Simulation summary

DFT-r2SCAN run on CaYPd₄ [F4̄3m] finished: lightness (L*) = 79, redness (a*) = 2, b* coordinate in CIELAB colour space = 2, colour coordinate C* (CIELAB) = 2
DFT-r2SCAN run on Ca₂Rh₂In₃Sn [Cm] finished: lightness (L*) = 74, redness (a*) = 3, b* coordinate in CIELAB colour space = 1, colour coordinate C* (CIELAB) = 3
r²SCAN+rVV10 run on AgAuTe₂ [Immm] finished: lightness (L*) = 71, redness (a*) = 2, b* coordinate in CIELAB colour space = 4, colour coordinate C* (CIELAB) = 4
DFT-r2SCAN run on Ba₂Zn₃ [Cmcm] finished: lightness (L*) = 84, redness (a*) = 0.00, b* coordinate in CIELAB colour space = 19, colour coordinate C* (CIELAB) = 19
DFT-r2SCAN run on Ba₂Ca₂Mg₁₅ [R3̄m] finished: lightness (L*) = 91, redness (a*) = 0.00, b* coordinate in CIELAB colour space = 4, colour coordinate C* (CIELAB) = 4
DFT-r2SCAN run on TiNbMoAl [P4mm] finished: lightness (L*) = 82, redness (a*) = -3, b* coordinate in CIELAB colour space = 3, colour coordinate C* (CIELAB) = 4
DFT-r2SCAN run on Ba2MgPt4Ga3 [P-4m2] finished: lightness (L*) = 80, redness (a*) = -2, b* coordinate in CIELAB colour space = 14, colour coordinate C* (CIELAB) = 14
DFT-r2SCAN run on Rb₂AcTa₂O₇ [I4/mmm] finished: lightness (L*) = 31, redness (a*) = -6, b* coordinate in CIELAB colour space = -6, colour coordinate C* (CIELAB) = 8
DFT-r2SCAN run on Pd₈PtBi₂ [Immm] finished: lightness (L*) = 84, redness (a*) = 1, b* coordinate in CIELAB colour space = 3, colour coordinate C* (CIELAB) = 3
DFT-r2SCAN run on Lu₅Ge₃O [P6₃/mcm] finished: lightness (L*) = 70, redness (a*) = 1, b* coordinate in CIELAB colour space = -4, colour coordinate C* (CIELAB) = 4
DFT-r2SCAN run on BaCa4Pd5 [P4/mmm] finished: lightness (L*) = 83, redness (a*) = -1, b* coordinate in CIELAB colour space = 16, colour coordinate C* (CIELAB) = 16
DFT-r2SCAN run on YSc₆Zr [P6̄m2] finished: lightness (L*) = 79, redness (a*) = 2, b* coordinate in CIELAB colour space = -3, colour coordinate C* (CIELAB) = 4
DFT-r2SCAN run on HfCd₂In [P4/mmm] finished: lightness (L*) = 79, redness (a*) = 0.00, b* coordinate in CIELAB colour space = 1, colour coordinate C* (CIELAB) = 1
DFT-r2SCAN run on Pd5SnBi [P4/mmm] finished: lightness (L*) = 82, redness (a*) = 0.00, b* coordinate in CIELAB colour space = 6, colour coordinate C* (CIELAB) = 6
DFT-r2SCAN run on NbCoNiZn [F-43m] finished: lightness (L*) = 78, redness (a*) = 10, b* coordinate in CIELAB colour space = 1, colour coordinate C* (CIELAB) = 10
DFT-r2SCAN run on Y3Sc [P63/mmc] finished: lightness (L*) = 78, redness (a*) = 3, b* coordinate in CIELAB colour space = -3, colour coordinate C* (CIELAB) = 4